CuScY2 (space group #62) was studied in r²SCAN, where its electric field gradient V_zz at Cu equals 3.32 ×10²¹ V/m², its copper electric field gradient (EFG) asymmetry parameter equals 0.39, its magnitude of C_Q(Cu) equals 17.6 MHz and its highest zero-field quadrupole resonance frequency of the Cu nuclei equals 9.04 MHz.
Within r²SCAN, Pd4Au5Zn2 (space group P2/m) is found to have an electric field gradient V_zz at Zn of 3.30 ×10²¹ V/m², a zinc electric field gradient (EFG) asymmetry parameter of 0.27, a magnitude of C_Q(Zn) of 9.74 MHz and a highest zero-field quadrupole resonance frequency of the Zn nuclei of 2.88 MHz.
Within r²SCAN, Zn2CaBaSi2 (space group #164) is found to have an electric field gradient V_zz at Ba of -7.53 ×10²¹ V/m², a barium electric field gradient (EFG) asymmetry parameter of 0.00, a magnitude of C_Q(Ba) of 43.0 MHz, a highest zero-field quadrupole resonance frequency of the Ba nuclei of 21.5 MHz, an electric field gradient V_zz at Ca of -0.08 ×10²¹ V/m² and a calcium electric field gradient (EFG) asymmetry parameter of 0.00.
MgCr2Se4 (space group Fd-3m) was studied in r²SCAN, where its electric field gradient V_zz at Mg equals 0.00 ×10²¹ V/m², its electric field gradient V_zz at Cr equals -0.95 ×10²¹ V/m², its chromium electric field gradient (EFG) asymmetry parameter equals 0.00, its magnitude of C_Q(Cr) equals 3.44 MHz, its highest zero-field quadrupole resonance frequency of the Cr nuclei equals 1.72 MHz and its electric field gradient V_zz at Se equals -0.89 ×10²¹ V/m².
EuCu (space group Pnma) was studied in r²SCAN, where its electric field gradient V_zz at Eu equals 7.18 ×10²¹ V/m², its europium electric field gradient (EFG) asymmetry parameter equals 0.96, its magnitude of C_Q(Eu) equals 157 MHz, its highest zero-field quadrupole resonance frequency of the Eu nuclei equals 41.7 MHz, its electric field gradient V_zz at Cu equals -3.60 ×10²¹ V/m² and its copper electric field gradient (EFG) asymmetry parameter equals 0.97.
Al5PdRh4 (space group #123) was studied in r²SCAN, where its electric field gradient V_zz at Pd equals 0.70 ×10²¹ V/m², its palladium electric field gradient (EFG) asymmetry parameter equals 0.00, its magnitude of C_Q(Pd) equals 11.2 MHz and its highest zero-field quadrupole resonance frequency of the Pd nuclei equals 3.35 MHz.
Within r2SCAN+rVV10, C13H8ClF2NO (space group #2) is found to have an electric field gradient V_zz at O of -15.1 ×10²¹ V/m², an oxygen electric field gradient (EFG) asymmetry parameter of 0.34, a magnitude of C_Q(O) of 9.34 MHz, a highest zero-field quadrupole resonance frequency of the O nuclei of 2.74 MHz, an electric field gradient V_zz at N of -6.94 ×10²¹ V/m² and a nitrogen electric field gradient (EFG) asymmetry parameter of 0.36.
PbCPH6Br3 (space group #6) was studied in r2SCAN+rVV10, where its electric field gradient V_zz at Pb equals -4.41 ×10²¹ V/m², its lead electric field gradient (EFG) asymmetry parameter equals 0.68, its electric field gradient V_zz at C equals 1.77 ×10²¹ V/m², its carbon electric field gradient (EFG) asymmetry parameter equals 0.12, its electric field gradient V_zz at P equals 0.67 ×10²¹ V/m² and its phosphorus electric field gradient (EFG) asymmetry parameter equals 0.01.
BaLi3P2 (space group #12) was studied in r²SCAN, where its electric field gradient V_zz at Ba equals 4.20 ×10²¹ V/m², its barium electric field gradient (EFG) asymmetry parameter equals 0.80, its magnitude of C_Q(Ba) equals 24.0 MHz and its highest zero-field quadrupole resonance frequency of the Ba nuclei equals 13.2 MHz.
Within r2SCAN+rVV10, PbSrLi2Br6 (space group #146) is found to have an electric field gradient V_zz at Sr of 2.32 ×10²¹ V/m², a strontium electric field gradient (EFG) asymmetry parameter of 0.00, a magnitude of C_Q(Sr) of 17.1 MHz, a highest zero-field quadrupole resonance frequency of the Sr nuclei of 2.86 MHz, an electric field gradient V_zz at Pb of 3.70 ×10²¹ V/m² and a lead electric field gradient (EFG) asymmetry parameter of 0.00.
SnCdAsP (space group #160) was studied in r2SCAN+rVV10, where its electric field gradient V_zz at Cd equals 15.1 ×10²¹ V/m², its cadmium electric field gradient (EFG) asymmetry parameter equals 0.00, its electric field gradient V_zz at Sn equals -12.7 ×10²¹ V/m², its tin electric field gradient (EFG) asymmetry parameter equals 0.00, its electric field gradient V_zz at As equals -12.0 ×10²¹ V/m² and its arsenic electric field gradient (EFG) asymmetry parameter equals 0.00.
ZnAu2Ag (space group #65) was studied in r²SCAN, where its electric field gradient V_zz at Ag equals -2.35 ×10²¹ V/m², its silver electric field gradient (EFG) asymmetry parameter equals 0.88, its electric field gradient V_zz at Zn equals -1.10 ×10²¹ V/m², its zinc electric field gradient (EFG) asymmetry parameter equals 0.94, its magnitude of C_Q(Zn) equals 3.23 MHz and its highest zero-field quadrupole resonance frequency of the Zn nuclei equals 0.863 MHz.
Fe2CuI6Br2 (space group #2) was studied in r2SCAN+U+rVV10, where its electric field gradient V_zz at Cu equals -5.80 ×10²¹ V/m², its copper electric field gradient (EFG) asymmetry parameter equals 0.03, its magnitude of C_Q(Cu) equals 30.8 MHz, its highest zero-field quadrupole resonance frequency of the Cu nuclei equals 15.4 MHz, its electric field gradient V_zz at Fe equals -4.39 ×10²¹ V/m² and its iron electric field gradient (EFG) asymmetry parameter equals 0.58.
Ag2Mg(CO3)2 (space group C2/m) was studied in r²SCAN, where its electric field gradient V_zz at C equals 3.01 ×10²¹ V/m² and its carbon electric field gradient (EFG) asymmetry parameter equals 0.09.
Hg2BiK3O6 (space group #12) was studied in r²SCAN, where its electric field gradient V_zz at Bi equals -50.1 ×10²¹ V/m², its bismuth electric field gradient (EFG) asymmetry parameter equals 0.05, its magnitude of C_Q(Bi) equals 511 MHz and its highest zero-field quadrupole resonance frequency of the Bi nuclei equals 85.2 MHz.
Within r2SCAN+rVV10, orthorhombic iodine is found to have an electric field gradient V_zz at I of 115 ×10²¹ V/m², an iodine electric field gradient (EFG) asymmetry parameter of 0.35, a magnitude of C_Q(I) of 1911 MHz and a highest zero-field quadrupole resonance frequency of the I nuclei of 561 MHz.
La5SrSe8 (space group #82) was studied in r2SCAN+rVV10, where its electric field gradient V_zz at Sr equals 2.96 ×10²¹ V/m², its strontium electric field gradient (EFG) asymmetry parameter equals 0.00, its magnitude of C_Q(Sr) equals 21.9 MHz and its highest zero-field quadrupole resonance frequency of the Sr nuclei equals 3.64 MHz.
Zn3Mo4Sc2C3 (space group #15) was studied in r²SCAN, where its electric field gradient V_zz at Sc equals 3.74 ×10²¹ V/m², its scandium electric field gradient (EFG) asymmetry parameter equals 0.34, its magnitude of C_Q(Sc) equals 19.9 MHz and its highest zero-field quadrupole resonance frequency of the Sc nuclei equals 4.21 MHz.
Within r²SCAN, Y3CS2 (space group #71) is found to have an electric field gradient V_zz at C of 1.42 ×10²¹ V/m², a carbon electric field gradient (EFG) asymmetry parameter of 0.26, an electric field gradient V_zz at S of 1.18 ×10²¹ V/m², a sulfur electric field gradient (EFG) asymmetry parameter of 0.68, a magnitude of C_Q(S) of 1.98 MHz and a highest zero-field quadrupole resonance frequency of the S nuclei of 1.06 MHz.
Rh2MoIn (space group P4/mmm) was studied in r²SCAN, where its electric field gradient V_zz at In equals -5.29 ×10²¹ V/m², its indium electric field gradient (EFG) asymmetry parameter equals 0.00, its magnitude of C_Q(In) equals 98.7 MHz and its highest zero-field quadrupole resonance frequency of the In nuclei equals 16.5 MHz.
FeLaGeN (space group #129) was studied in r²SCAN, where its electric field gradient V_zz at La equals -3.41 ×10²¹ V/m², its lanthanum electric field gradient (EFG) asymmetry parameter equals 0.00, its magnitude of C_Q(La) equals 17.0 MHz, its highest zero-field quadrupole resonance frequency of the La nuclei equals 3.64 MHz, its electric field gradient V_zz at Fe equals -1.86 ×10²¹ V/m² and its iron electric field gradient (EFG) asymmetry parameter equals 0.00.
TaCs7P4 (space group #31) was studied in r2SCAN+rVV10, where its electric field gradient V_zz at Ta equals -4.83 ×10²¹ V/m², its tantalum electric field gradient (EFG) asymmetry parameter equals 0.78, its magnitude of C_Q(Ta) equals 370 MHz and its highest zero-field quadrupole resonance frequency of the Ta nuclei equals 74.2 MHz.
Within r2SCAN+rVV10, Bi3SnPt4Sr2 (space group #115) is found to have an electric field gradient V_zz at Sr of 0.56 ×10²¹ V/m², a strontium electric field gradient (EFG) asymmetry parameter of 0.53, a magnitude of C_Q(Sr) of 4.15 MHz, a highest zero-field quadrupole resonance frequency of the Sr nuclei of 0.675 MHz, an electric field gradient V_zz at Sn of -9.11 ×10²¹ V/m² and a tin electric field gradient (EFG) asymmetry parameter of 0.00.
Ba2MgAg3Bi4 (space group P-4m2) was studied in r2SCAN+rVV10, where its electric field gradient V_zz at Ba equals 2.52 ×10²¹ V/m², its barium electric field gradient (EFG) asymmetry parameter equals 0.18, its magnitude of C_Q(Ba) equals 14.4 MHz, its highest zero-field quadrupole resonance frequency of the Ba nuclei equals 7.22 MHz, its electric field gradient V_zz at Mg equals -0.29 ×10²¹ V/m² and its magnesium electric field gradient (EFG) asymmetry parameter equals 0.00.